Computed values

When calcium metatantalate (CaTa2O6) (C2/m) is calculated with HSE06, the electronic dielectric constant is 3.53, the RI is 1.88, the optical birefringence is 0.169, the electronic zero-frequency reflectivity R(0) is 0.093 and the α_e is 13.5 Å³ per formula unit.
When weberite-type FeZnAg2F7(010) (half a layer of F termination above half a layer of AgZn, half a layer of F and 2 F, from the bulk band edges) is calculated with r2SCAN+U, the surface ionization potential (IP) is 6.3 eV.
When PtNi3Sr2Ge4 (P-4m2) is calculated with r²SCAN, the density of states at the Fermi level with spin-orbit coupling is 0.53 per eV per atom.
We ran r2SCAN+U on TlSrNpBr6 (P-31c) and found that its formation energy relative to the convex hull is 46 meV per atom and its density is 4.63 g/cm³.
We ran r²SCAN on RhCsSe2(11-20) (P-3m1) (7.7 Å thick film) and found that its surface energy is 0.5 J/m².
When Tl3S2 (Pm) is calculated with r2SCAN+rVV10, the average volume per atom is 29 Å^3/atom.
We ran r²SCAN on rubidium orthoborate (Rb3BO3) (P21/c) and found that its electric field gradient V_zz at B is 2.58 ×10²¹ V/m², its B-site field-gradient asymmetry parameter is 0.01, its size of the B NMR quadrupolar coupling C_Q is 2.53 MHz and its frequency of the uppermost B NQR line is 1.27 MHz.
When Ga4V2Mg (I4/mmm) is calculated with r²SCAN, the d_NN(Ga–Ga) is 2.63 Å, the d_NN(V–V) is 2.65 Å and the minimum magnesium–gallium bond distance d_min is 2.72 Å.
We ran r²SCAN on Pt5FeP (P4/mmm) and found that its average Fe Bader charge is 1.10 e, its average Pt Bader charge is -0.28 e and its average P Bader charge is 0.32 e.
We ran r2SCAN+rVV10 on C10H17O2PS (C2) and found that its E_f is -0.2 eV/atom.
When Ta3Br7 (Cmce) is calculated with r2SCAN+rVV10 shifted to the HSE06 gap, the zero-frequency electronic refractive index is 2.65, the electronic dielectric constant is 7.03, the 589 nm refractive index is 3.42, the double refraction at long wavelengths is 0.088, the refractive-index anisotropy at 589 nm is 3.018 and the energy at which direct absorption first reaches 1 per micrometre is 1.74 eV.
We ran r²SCAN on CsHgTl (Pnma) and found that its magnetization M is 0.0 μ_B/atom.
We ran r²SCAN on In3Co2La3 (C2/m) and found that its number of electrons in occupied 5d states per La atom is 2.3, its DOS-weighted average of E − E_F over occupied La 5d states is -2.09 eV, its number of electrons in occupied 4f states per La atom is 0.2, its DOS-weighted average of E − E_F over occupied La 4f states is -1.28 eV, its number of electrons in occupied 3d states per Co atom is 8.0 and its DOS-weighted average of E − E_F over occupied Co 3d states is -1.54 eV.
We ran HSE12 on IrSrNaH6 (F-43m) and found that its calculated lowest direct band-gap energy E_dir is 5.188 eV.
When Rh2NiTi (P4/mmm) is calculated with r²SCAN, the shear modulus μ is 119 GPa, the Young's modulus of elasticity is 305 GPa, the Poisson's ratio is 0.28, the density is 9.87 g/cm³, the inverse volume compressibility is 230 GPa and the universal anisotropic index is 0.55.
We ran r²SCAN on Pd5LaP2(100) (Immm) and found that its E_vac − E_F is 4.2 eV.
When ZnAu2Sc (P4/mmm) is calculated with HISS, the calculated E_gap is 0.0 eV.
We ran r²SCAN on InTaHf2 (P4/mmm) and found that its average Hf Bader charge is 0.88 e, its average Ta Bader charge is -0.78 e and its average In Bader charge is -0.98 e.
When CoLaB3O7 (Cmme) (evaluated at temperature T = 600 K) is calculated with r2SCAN+U, the κ_L along a in a single 100 nm grain is 4.9 W m⁻¹ K⁻¹, the κ_L along b in a single 100 nm grain is 5.6 W m⁻¹ K⁻¹ and the lattice contribution to the thermal conductivity along c within one grain of size 100 nm is 3.2 W m⁻¹ K⁻¹.
When ordered Sr0.2Ca0.8O (C2/m) ((001) in-plane biaxial strain of -1.6%) is calculated with HISS, the calculated E_gap is 6.0 eV.
When SnIn2Y (P4/mmm) is calculated with r²SCAN, the d_NN(In–In) is 3.22 Å and the minimum yttrium–tin bond distance d_min is 3.22 Å.
When Y2Hf2O7 (C2/m) is calculated with mBJ, the calculated lowest direct band-gap energy E_dir is 6.730 eV.
When InGa5P4As2 (P3m1) is calculated with r²SCAN, the direction-averaged hole mass m_h (harmonic mean) is 0.263 m₀.
When In0.5Ga0.5As0.75P0.25/InAs0.0625P0.9375 on InP(110) is calculated with HSE06 + SOC, the CBM of InAs0.0625P0.9375 relative to In0.5Ga0.5As0.75P0.25 is 0.196 eV, the VBM of In0.5Ga0.5As0.75P0.25 relative to InAs0.0625P0.9375 is 0.338 eV, the calculated bandgap of In0.5Ga0.5As0.75P0.25 is 0.780 eV and the calculated bandgap of InAs0.0625P0.9375 is 1.313 eV.